Compound	Space group	Theory	Computed DD-RSH-CAM E_g(min. direct) − E_g(fundamental) [eV]
TlInSe2	I4/mcm	DD-RSH-CAM with spin-orbit coupling	0.00
AlAs₂Cs₂Na	Ibam, orthorhombic	DD-RSH-CAM with spin-orbit coupling	0.14
potassium plumbate	Cmc2₁, orthorhombic	DD-RSH-CAM with spin-orbit coupling	0.00
Br₆SbY	R3, rhombohedral	DD-RSH-CAM with spin-orbit coupling	0.06